{"compound": "TiNbCu", "space_group": "P4/nmm", "system": "spin-orbit: if heavy", "method": "r2SCAN with the coupling to phonons", "Sommerfeld coefficient γ in r2SCAN, with any correction for spin-orbit coupling [mJ/(mol K²)]": 10.62}
{"compound": "strontium germanide (SrGe2)", "space_group": "I41/amd", "system": "spin-orbit: if heavy", "method": "r2SCAN with the coupling to phonons", "Sommerfeld coefficient γ in r2SCAN, with any correction for spin-orbit coupling [mJ/(mol K²)]": 5.40}
{"compound": "hafnium titanium carbide (Hf3TiC4)", "space_group": "Pm-3m", "method": "Eliashberg theory (on r2SCAN's linear response, with PBEsol's spin-orbit correction)", "Sommerfeld coefficient γ in r2SCAN, with any correction for spin-orbit coupling [mJ/(mol K²)]": 3.03, "superconducting temperature by anisotropic Eliashberg theory in r2SCAN, with any correction for spin-orbit coupling [K]": 0.0, "electron-phonon coupling λ": 0.23, "superconducting temperature by isotropic Eliashberg theory [K]": 0.0, "product of λ and the phonons' mean square energy in r2SCAN, with any correction for spin-orbit coupling [meV²]": 527, "logarithmic mean energy of the phonons that couple in r2SCAN, with any correction for spin-orbit coupling [meV]": 36.0}